r²SCAN+rVV10 gives a film of bcc lithium(100) on tetragonal FeNi(001) a work of separation of 2.28 J m-2, a shortest interfacial contact distance of 2.54 Å and a work function difference (film minus the substrate) of -1.54 eV.

r²SCAN+rVV10 predicts that a film of hexagonal beryllium oxide (11$\bar{2}$0) on cubic bismuth orthosilicate (100) has a work of separation of 0.69 J m-2, a shortest interfacial contact distance of 1.58 Å and an interfacial dipole energy of 0.43 eV.

r²SCAN+rVV10 predicts that a film of antifluorite sodium oxide (111) on trigonal Cs$_2$PtC$_2$(10$\bar{1}$0) has a work of separation of 0.253 J m-2, a shortest interfacial contact distance of 2.67 Å and an interfacial dipole energy of 0.947 eV.

r²SCAN+rVV10 predicts that Cmcm TiSi2(010) on Fm-3m VH2(111) has a work of separation of 2.68 J m-2, a shortest interfacial contact distance of 1.76 Å and a work function difference (film minus the substrate) of -0.64 eV.

r²SCAN+rVV10 gives a film of rhombohedral cesium oxide (0001) on indium monoselenide (0001) (P$\bar{6}$m2) a work of separation of 0.40 J m-2, a shortest interfacial contact distance of 3.95 Å and an interfacial dipole energy of -2.50 eV.

r²SCAN+rVV10 gives a film of rhombohedral molybdenum disulfide (0001) on orthorhombic AlGaN$_2$(100) [wurtzite (11-20)] a work of separation of 0.381 J m-2, a shortest interfacial contact distance of 2.90 Å and an interfacial dipole energy of -0.187 eV.

r²SCAN+rVV10 gives a film of cubic hafnium nitride (100) on rhombohedral SnSb$_2$Te$_4$(0001) (remark: this method failed a lab check: work of separation) a work of separation of 1.08 J m-2.

r²SCAN+rVV10 gives Cmcm HfGe2(010) on P-31m Ta2N(0001) a work of separation of 4.59 J m-2, a shortest interfacial contact distance of 2.67 Å and a work function difference (film minus the substrate) of 0.236 eV.

r²SCAN+rVV10 predicts that a film of tetragonal Sr$_2$Nb$_5$O$_9$(001) on rhombohedral silver indium oxide (01$\bar{1}$2) (remark: this method failed a lab check: work of separation) has a work of separation of 1.36 J m-2.

r²SCAN+rVV10 gives a film of rhombohedral MgB$_9$N(0001) on cubic magnesium aluminate (111) a work of separation of 3.02 J m-2, a shortest interfacial contact distance of 1.62 Å and an interfacial dipole energy of 3.76 eV.

r²SCAN+rVV10 predicts that rhodium(111) on top of osmium dioxide (110) has a work of separation of 2.43 J m-2, an effective work of adhesion min(W$_{sep}$, 2γ_metal) of 2.43 J m-2, a contact angle of 95 deg and an interfacial distance of 1.56 Å.

r²SCAN+rVV10 predicts that Fm-3m CaTe(100) on I41/a BaAu2O4(112) has a work of separation of 2.07 J m-2, a shortest interfacial contact distance of 1.98 Å and an interfacial dipole energy of -0.681 eV.